Simulation summary

low quartz (SiO2), arsenic at the silicon position paired with fluorine at the oxygen position by r2SCAN => metastable transition level above valence band (+2/+1) 0.81 eV, metastable transition level above valence band (+1/0) 0.97 eV, metastable transition level above valence band (0/-1) 6.54 eV, metastable transition level above valence band (-1/-2) 5.60 eV
Ga1 In1 Mg1 O4 [No. 160] by r2SCAN => mean electron effective mass 0.28 m_e
W2Ga2Al7 [C2/m] by r2SCAN => interband ε2 (0.5 eV) 33, interband ε2 (0.75 eV) 20, interband ε2 (1 eV) 18, interband ε2 (1.25 eV) 21, interband ε2 (1.5 eV) 21, interband ε2 (2 eV) 18
In4 Se3 [No. 58] by a fit to the RPA's screening (on r²SCAN's bands) => inverse range of the screening 1.16 Å⁻¹
Ga3 Ge1 Sc4 [No. 25] by HSE06 => density of states within about 0.4 eV of the Fermi level 0.544 states/eV per atom
Sr2Pt4Ga3Sb [P-4m2] by r2SCAN => quadrupole coupling size (Sb) 155 MHz, highest NQR line (Sb) 46.6 MHz
O2 Zr1 [No. 137], sulfur at the oxygen position by DD-RSH-CAM (remark: further charges may be stable) => transition level above valence band (+2/0) 3.19 eV, transition level below conduction band (+2/0) 3.46 eV
P3 Rh6 Sc1 Si1 [No. 174] by r2SCAN => interband ε2 (3 eV) 16, interband ε2 (5 eV) 9.7
O7 Sc2 Sn2(121) surface [No. 59] by r²SCAN+rVV10 (remark: perhaps lowered by a distortion) => surface energy 1.2 J/m2
In2 S7 Sn3 [No. 11] by r²SCAN shifted to the HSE06 gap => theoretical onset above band gap 0.15 eV, onset of direct absorption at 10 per μm 2.09 eV, direct absorption at 589 nm 11 per μm, efficiency of an ideal solar cell 0.5 μm thick by direct absorption 27.9 %
Co1 Fe2 [No. 139], at 4 GPa by MEAM (force field) => lowest optical phonon at the zone centre (negative if imaginary) 264.6 cm⁻¹
Al1 Cl6 Ru1 [No. 166], +2% uniaxial strain along [0001] by HSE06 (remark: not the ground state) => largest spin moment on one atom 0.875 μB
Ag2 Al1 Li1 [No. 225], on the lattice of YAg2Al by optB88-vdW => density of states within about 0.2 eV of the Fermi level 0.332 states/eV per atom, mean Fermi velocity 10.70 10⁵ m/s
Ag1 In1 Pd1 Zn1 [No. 216] by r²SCAN+SOC => formation energy -0.3 eV/atom
tetragonal rutile SnO2(101) surface, 10.7 Å film by rigid-ion Morse (force field) => surface energy 2.0 J/m2
PdV2O6 [P-1], (100) surface by r²SCAN+U+rVV10 => surface energy 0.7 J/m2
monoclinic AsS2 (100)/rhombohedral AlF3 (0001) by r²SCAN+rVV10 => work of separation 0.22 J/m², shortest distance across 2.37 Å, interface dipole -1.99 eV
Ga1 Ni2 Ta1 [No. 225], at 300 K by r2SCAN => cubic forces at classical thermal displacements percent of harmonic 18, four phonon percent of heat carrying phonons scattering 20, tunnelling percent of conductivity 17
Hg3Be2Se4Te [Imm2] by PET-OMAD-S (machine-learned potential) => shear modulus (Hill average) 21.17 GPa, Young's modulus (Hill average) 55.65 GPa, Poisson's ratio (Hill average) 0.314, longitudinal speed of sound in a polycrystal 3.260 km/s, transverse speed of sound in a polycrystal 1.696 km/s, elastic Debye temperature 195.9 K
ordered Ba2SiTe2.5Se1.5 [No. 1], hole transport by r²SCAN + spin-orbit coupling => highest power factor over relaxation time (300 K) 4.2 ×10¹⁰ W/(m K² s), highest power factor over relaxation time (600 K) 11 ×10¹⁰ W/(m K² s), highest power factor over relaxation time (900 K) 15 ×10¹⁰ W/(m K² s)
Sr2Mg5Zn4 [C2/m] by r2SCAN => electrons per atom (filled shells, Zn 3d) 10, band centre from the Fermi level (filled shells, Zn 3d) -7.43 eV
K1 O3 P1 [No. 14], sulfur at the oxygen position, site 4e at 0.27 0.55 0.03 by HSE06 => transition level above valence band (+2/0) 1.46 eV, transition level below conduction band (+2/0) 5.58 eV
K2 S1 [No. 225] by r²SCAN+rVV10 => mean Bader basin volume (K) 23.8 Å³, mean Bader basin volume (S) 46.9 Å³
amorphous In2O3, selenium at the indium position, mean over sites by r2SCAN (remark: the same calculation in HSE06 failed its lab check; a learned potential made the glass) => transition level above valence band (+3/+2) 0.56 eV, transition level above valence band (+2/+1) -0.13 eV, transition level above valence band (+1/0) 2.20 eV, transition level above valence band (+3/+1) 0.21 eV
Ca3 Np1 O6 [No. 148] by r²SCAN+U => formation energy -3.3 eV/atom
Cr1 F6 Rb1 [No. 148], -1.2% biaxial strain in the (0001) plane by HSEsol => volume 15 Å³/atom
CsCl-type RhGa, n-type conduction by r²SCAN + spin-orbit coupling (remark: The undoped crystal's own electrons and holes change the coefficient by 10 μV/K or more up to 10²¹ per cm³ at 300 K, up to 10²¹ at 600 K and up to 10²¹ at 900 K, and the second set's often at heavier doping and lower temperature too. Those values hang on the overlap, and on giving electrons and holes the same relaxation time. HSE06 gives these bands no gap) => Seebeck coefficient at 600 K (doping 1e+18 per cm³) -9 μV/K, Seebeck coefficient at 600 K (doping 1e+19 per cm³) -9 μV/K, Seebeck coefficient at 600 K (doping 1e+20 per cm³) -9 μV/K, Seebeck coefficient at 600 K (doping 1e+21 per cm³) -10 μV/K
ordered RhAsTe0.25Se0.75 [No. 146] by SCAN0 => volume 18 Å³/atom
P10 Pb1 Si7 [No. 1] by r2SCAN => volume 21 Å³/atom
Ge/In0.1875Al0.625Ga0.1875P on Ge(110) by HSE06 + spin-orbit coupling (remark: this method failed a lab check: barrier for electrons) => electron barrier from the first layer into the second 0.0921 eV
KMnHP3O10 [P-1] by r²SCAN+U => elastic constant (C45) -6.9 GPa, elastic constant (C46) -7.5 GPa, elastic constant (C56) -1.2 GPa
Bi2Ti4O11 [C2/m], -1% uniaxial strain along [010] by PBEsol => energy relative to the unstrained cell 0.904 meV/atom, uniaxial stress, positive in tension -2.379 GPa